Computed values

## ZnAgGdP2 (space group No. 156)
r²SCAN shifted to the HSE06 gap results
n_o(589 nm): 4.93
refractive index along the c axis at 589 nm: 5.11

## Pt3YSb (space group No. 107)
DFT (r2SCAN) results
⟨V_Bader⟩(Y): 15.2 Å³
⟨V_Bader⟩(Pt): 21.2 Å³
⟨V_Bader⟩(Sb): 22.1 Å³

## CaSr2Ba2O5 (space group No. 8)
hybrid DFT (HSE06) results
calculated E_g: 3.88 eV

## AmOBr, sheet, +1.5% biaxial strain in its plane
PBEsol+U results
net magnetization: 2.00 Bohr magnetons per atom

## La2Zn4Ga3Al (space group P-4m2)
DFT (r2SCAN) results
volume-normalised absorption cross-section of a small spherical particle in water over 400–700 nm: 12 μm²/μm³
volume-normalised absorption cross-section of a small spherical particle in water over 700–1350 nm: 5.3 μm²/μm³

## Ba2SrCaO4 (space group P2/m)
DFT (r2SCAN) results
phonon cutoff frequency: 463 1/cm
highest LO phonon frequency at Γ: 463 1/cm
DOS-weighted average phonon frequency ω_av: 198 1/cm
Debye temperature from the mean lattice vibrational frequency: 381 K
largest phonon band gap: 0 1/cm
ZPVE: 36.9 meV atom⁻¹

## C14H9Cu2N5S2 (space group No. 2)
r²SCAN+rVV10 shifted to the HSE06 gap results
n(589 nm) at 29° from the b axis: 1.85
n(589 nm) at 41° from the a axis: 2.18
n(589 nm) at 49° from the a axis: 2.73

## Sn2SiF8 (space group C2/m), 119Sn Mössbauer spectrum
r²SCAN+rVV10 results
Sn Mössbauer isomer shift with respect to CaSnO3 or SnO2: 3.89 mm/s
quadrupolar splitting for Sn: 1.99 mm/s
tin electric field gradient (V_zz): -23.8 ×10²¹ V/m²
EFG asymmetry parameter η at the Sn site: 0.22

## SrKI3 (space group No. 63), at 8 gigapascals
DFT (r2SCAN) results
cell volume per atom: 32.3 A^3/atom

## C22H40N10O8 (space group P-1)
r²SCAN with spin–orbit coupling results
spin-splitting energy ΔE (VB): 0.00 meV
k-linear spin-splitting coefficient of the valence band: 0.00 eV Å
CB spin splitting: 0.00 meV
conduction band spin splitting parameter α_c: 0.00 eV Å

## Fe6IrPt (space group P4/mmm)
DFT (r2SCAN) results
density of states at the Fermi level: 0.52 per eV per atom

## C4HClN2S2 (space group No. 14)
r²SCAN+rVV10 results
C 2p PDOS per atom integrated over occupied states: 2.5
centre of gravity of the occupied C 2p states with respect to the top of the valence band: -5.86 eV
H 1s PDOS per atom integrated over occupied states: 0.6
centre of gravity of the occupied H 1s states with respect to the top of the valence band: -6.81 eV
N 2p PDOS per atom integrated over occupied states: 3.5
centre of gravity of the occupied N 2p states with respect to the top of the valence band: -4.19 eV

## Ca2LaSbO6 (space group P21/c), (001) surface, 12.3 Å film
PBEsol+D3 results
remark: doubtful: it includes the strain energy of another functional's geometry
surface energy per unit area: 1.70 J m-2

## GdBaCl5 (space group No. 15)
r²SCAN+rVV10 results
G: 18.4 GPa
E: 48.6 GPa
lateral contraction ratio ν: 0.32
D_calc: 4.37 g cm⁻³
bulk modulus B: 44.5 GPa
A_U: 0.77

## Tl2AcPuO6 (space group C2/m)
r²SCAN+U results
cell volume per atom: 17.6 A^3/atom

## InTi2LuC (space group No. 123), fixed ScTi2InC cell
PET-OMat-S (machine-learned potential) results
lowest zone-center optical phonon frequency (negative if imaginary): 116.3 1/cm

## TlO2H2F (space group No. 5)
r²SCAN+rVV10 results
cell volume per atom: 10.5 A^3/atom

## chromium diphosphide (space group No. 12)
HSE06 with spin–orbit coupling results
thermoelectric power of the undoped crystal at room temperature: 16 μV/K
thermoelectric power of the undoped crystal at 600 K: 25 μV/K
thermoelectric power of the undoped crystal at 900 K: 28 μV/K

## (110)-oriented NiCoZr surface (space group No. 74)
DFT (r2SCAN) results
DFT-r2SCAN H2O adsorption energy: -1.11 eV
DFT-r2SCAN NH3 adsorption energy: -1.28 eV
E_ads(H2O) − E_ads(NH3) (r2SCAN): 0.174 eV

## C24H38N4NiO4P2S4 (space group No. 2)
r²SCAN+rVV10 shifted to the HSE06 gap results
calculated onset energy in excess of the band gap E_g: 0.06 eV
direct absorption edge (α = 10 μm⁻¹): 3.45 eV
direct-transition absorption coefficient α(589 nm): 0.00 per μm
photovoltaic efficiency limit of a 0.5 μm film from direct optical transitions: 6.3 %

## Zn2CdSe3 (space group No. 44), at 4 gigapascals
HLE16 results
average ε_∞: 5.121
zero-frequency electronic refractive index (directional average): 2.263

## Al2Ti2CN (space group No. 44)
MACE-MPA-0 (machine-learned potential) results
lowest zone-center optical phonon frequency (negative if imaginary): 152.3 1/cm

## GaRh2Mg3Y3 (space group No. 189)
DFT (r2SCAN) results
average Bader charge of Y: 1.55 e
average Bader charge of Mg: 1.39 e
average Bader charge of Rh: -2.90 e
average Bader charge of Ga: -3.01 e

## Mo0.889W0.111Se2 (space group No. 194), configurationally random alloy
r²SCAN+rVV10 results
mixing energy: -0.5 meV atom⁻¹
regular-solution interaction parameter: -0.016 eV per shared site
D_calc: 7.07 g cm⁻³
deviation from Vegard's law, (V − V_Vegard)/V_Vegard: 0.0 %